First-principles data

tetragonal Lu2MgGe2 [P4/mbm, no. 127] / r2SCAN meta-GGA / elastic stiffness constant C11 149 GPa / elastic stiffness constant C12 46.6 GPa / elastic stiffness constant C13 51.9 GPa / elastic stiffness constant C33 153 GPa / elastic stiffness constant C44 81.8 GPa / elastic stiffness constant C66 75.2 GPa
Cs3KAg2P2 [Pm] / r2SCAN meta-GGA / volume 33.6 Å^3/atom
monoclinic YS2 [C2/m, no. 12] / r2SCAN meta-GGA / frequency of the strongest IR mode 224 cm-1 / infrared intensity IIR of the strongest IR-active phonon 295 km/mol / infrared intensity sum 1094 km/mol / frequency of the highest polar LO mode 325 cm-1
I4/mmm MoSi2(001) on Fm-3m Li2O(111), fit 2 / r2SCAN+rVV10 (remark: this method failed a lab check: work of separation) / work of separation (WoS) 0.766 J m⁻²
ScIn3GaN5 [R3m], -0.75% biaxial strain in the (0001) plane / HSE06 hybrid DFT / calculated Eg 1.46 eV
tetragonal YCo4Sn2Ge4 [I-42m, no. 121] / r2SCAN meta-GGA / modulus of rigidity 67.0 GPa / elastic modulus (E) 172 GPa / Poisson's coefficient ν 0.28 / density 7.92 g/cm3 / bulk modulus under hydrostatic loading 133 GPa / universal anisotropic index 0.54
tavorite V(PO4)F, T = 600 K / r2SCAN+U / lattice contribution to the thermal conductivity 4.6 W/(m·K) / isotope-pure lattice thermal conductivity (LTC) 4.6 W/(m·K) / phonon thermal conductivity κph in grains of size 100 nm 3.9 W/(m·K) / thermal diffusivity α (lattice only) 1.5 mm²/s / isochoric heat capacity per unit volume 3.12 MJ/(m³ K) / heat-capacity-weighted anharmonic linewidth-to-frequency ratio in percent 3.3
monoclinic Zr4PTe5 [C2/m, no. 12] / r2SCAN+rVV10 / interband ε2 at 3 eV 8.3 / interband ε2 at 5 eV 9.4
monoclinic Sr5Pd2Zn5 [C2/m, no. 12] / r2SCAN meta-GGA / real permittivity ε′ at 633 nm -9.3 / Im(ε) at 633 nm 10
triclinic CsPt(SO4)2 [P-1, no. 2] / r2SCAN meta-GGA / magnitude of the spin contribution to the platinum magnetic moment in the presence of SOC 0.31 Bohr magnetons
tetragonal CoIr4 [I4/m, no. 87] / r2SCAN meta-GGA / r²SCAN fraction of the positive part of CTE(300 K) compensated by modes with γi < 0 0.00 % / direction-averaged CLTE at room temperature (full QHA with r2SCAN) 7.4 10⁻⁶/K / r2SCAN mismatch in average coefficient of linear thermal expansion at room temperature against a target of 21 × 10⁻⁶/K 14.0 10⁻⁶/K
Lu3Co11B4 [P6/mmm] / r2SCAN meta-GGA / occupation n_5d per Lu atom 2.3 / occupied Lu 5d band center relative to the Fermi level -3.02 eV / occupation n_4f per Lu atom 14 / occupied Lu 4f band center relative to the Fermi level -4.38 eV / occupation n_3d per Co atom 7.8 / occupied Co 3d band center relative to the Fermi level -2.54 eV
amorphous Si68H20N12 at 2.154 g/cm³ / r2SCAN+rVV10 (remark: a learned potential made the glass) / harmonic specific heat at 100 K 0.289 kJ/(kg K) / harmonic specific heat at 150 K 0.462 kJ/(kg K) / harmonic specific heat at 200 K 0.602 kJ/(kg K) / harmonic specific heat at 250 K 0.709 kJ/(kg K) / harmonic specific heat at room temperature 0.790 kJ/(kg K) / harmonic specific heat at 400 K 0.900 kJ/(kg K)
tetragonal Cs3PtO4 [I4/mmm, no. 139] / r2SCAN meta-GGA / magnitude of the spin contribution to the platinum magnetic moment in the presence of SOC 0.81 Bohr magnetons / magnitude of the spin contribution to the oxygen magnetic moment in the presence of SOC 0.38 Bohr magnetons
orthorhombic TmAgSe2 [Pnma, no. 62], start: r²SCAN, carriers: holes / G₀W₀@r2SCAN (remark: without spin-orbit coupling) / assured m*_DOS,h (G₀W₀) 1.50 m₀ / G₀W₀ valence-band complexity factor 3.0 / assured hole Fermi-surface complexity factor Nv*K* at the G₀W₀ level 3.0
SrPt2O6 [P-31m], at 600 K / r2SCAN meta-GGA / cubic-to-harmonic force ratio in percent at classical thermal displacements 20 / percent of heat-carrying phonon scattering due to four-phonon processes 12 / tunnelling contribution as a percentage of thermal conductivity 7